First-principles data

trigonal PdInIrO₆ (P3̄1c) / r2SCAN / magnitude of the Ir spin magnetic moment with spin-orbit coupling: 0.66 μB
Ba2NiRhO6 (Fm-3m) / r2SCAN+U / bulk modulus: 139 GPa
InGa5Te3Se3 (Cm) / HSE06+D3(BJ) / calculated energy gap: 1.69 eV
CrNi3 (Pm-3m), on the lattice of CrIr3 / r2SCAN / average distance from each atom to its closest neighbor: 2.691 Å / Ni-site bond length averaged over the 12 nearest neighbours: 2.691 Å
monoclinic ZrS₂ (P2₁/m), (100)-oriented surface, 19.2 Å film / optB88-vdW / surface EA: 5.14 eV
Mg3AlHfTi3N8 (R-3m), double counting: following, bands: r2scan, kelvin: 600, wavelength: 5000 / r2SCAN+DMFT at 600 K with no U on the anions / paramagnetic gap from the DMFT optics calculation: 0.0 eV / reflectivity at 5000 nm (DMFT): 93 % / DMFT-calculated linear absorption coefficient for 5000 nm light: 28.9 per μm / DMFT optical conductivity integrated up to 0.5 eV, normalized to the band-structure value: 95 % / DMFT solar absorptance of a flat surface: 71 % / light transmittance τv (metal film, thickness 10 nm, DMFT): 78 %
TlPuHF6 (P1) / r2SCAN / electron density-of-states effective mass: 29 m0 / electron effective density of states (Nc) at 300 K: 3.9e+21 cm^-3 / energy separation to the next conduction band of the same spin: 0.11 eV / opposite-spin CB edge relative to the overall CB minimum: 0.92 eV / effective mass (holes): 4.3 m0 / hole DOS effective mass: 3.9 m0
rhombohedral KErO₂ (R3̄m), oxygen self-interstitial (Oᵢ), in the growth that favours it most / r2SCAN with HSE06 band edges / defect formation energy at the valence band maximum (q = +1): 1.39 eV / defect formation energy at the valence band maximum (q = 0): 2.38 eV / defect formation energy at the valence band maximum (q = -1): 5.61 eV / defect formation energy at the valence band maximum (q = -2): 9.05 eV
Hf2Pd3In (Cmmm) / r2SCAN / absolute value of the nuclear quadrupole coupling constant of indium: 225 MHz / position of the highest-frequency peak in the indium NQR spectrum: 36.0 MHz
Pd4GeSi (P4/mmm) / r2SCAN / calculated energy gap: 0.00 eV
triclinic C₂₄H₄₄N₂O₄ (P1̄) / r2SCAN+rVV10 / average electron effective mass: 8.40 m0
Cu8Ga7AlO16 (P1), (120) surface / r2SCAN / surface energy per unit area: 1.07 J m⁻²
trigonal SrTaTeO₆ (P3̄1c) / r2SCAN / mean Bader basin volume V_Bader of Sr: 18.2 Å3 / mean Bader basin volume V_Bader of Ta: 9.4 Å3 / mean Bader basin volume V_Bader of Te: 10.9 Å3 / mean Bader basin volume V_Bader of O: 15.9 Å3
LiTl(NO3)2 (C2/c) / r2SCAN / mean net atomic charge of Li from Bader analysis: 0.92 e / mean net atomic charge of Tl from Bader analysis: 0.86 e / mean net atomic charge of N from Bader analysis: 0.90 e / mean net atomic charge of O from Bader analysis: -0.60 e
trigonal YbY₂Te₃ (P3̄m1) / r2SCAN+rVV10 / dNN(Y–Te): 3.04 Å / dNN(Yb–Te): 3.09 Å
monoclinic PbGe(PO₄)₂ (C2/c), at 600 K / r2SCAN / lattice thermal conductivity along the a axis: 0.89 W/mK / phonon thermal conductivity along b: 1.4 W/mK / phonon thermal conductivity parallel to c: 1.1 W/mK